Calculated properties

formula, space group, case, theory, remark, result
potassium bismuth uranium sulfide (K3Bi3US8), "R-3m, #166", -, r2SCAN+rVV10, -, "electrons per atom (filled shells, U 5f) 2.9; band centre from the valence band top (filled shells, U 5f) -0.71 eV; electrons per atom (filled shells, S 3p) 4.8; band centre from the valence band top (filled shells, S 3p) -2.78 eV"
Gd3ScO6, Cmc21, -, DFT-r2SCAN, -, mean on site force constant (Gd) 227 N/m; mean on site force constant (Sc) 302 N/m; mean on site force constant (O) 160 N/m
Ti-Ag-Cu compound TiAgCu, "I4mm, #107", -, DFT-r2SCAN, -, density of states within about 0.2 eV of the Fermi level 0.392 states/eV per atom; mean Fermi velocity 3.964 10⁵ m/s; spin polarisation near the Fermi level 36.92 %; largest spin moment on one atom 0.517 μB; Drude plasma energy (mean over directions) 3.457 eV; Drude plasma energy (in the basal plane) 3.781 eV
potassium lead oxide (K2Pb2O3), "I2_13, #199", -, DFT-HSE06, -, calculated band gap 2.3 eV
CrB-type YGe, -, -, HSEsol, -, lowest optical phonon at the zone centre (negative if imaginary) 114.7 cm⁻¹
LaZrCu, Cmcm, "(001) surface, 9.9 Å film", MACE-MPA-0 (machine-learned potential), -, surface energy 1.0 J/m²
chalcopyrite CuAlTe2 (110) with a CrSi2-type TaGe2 (10-10) overlayer, -, -, r2SCAN+rVV10 with HSE06 band edges, this method failed a lab check: a barrier's change between two metals on one substrate, electron barrier 1.38 eV; hole barrier 0.73 eV
C6H12N2O8S3Zn, "P2_1, #4", -, r2SCAN+rVV10, -, elastic constant (C46) -1.1 GPa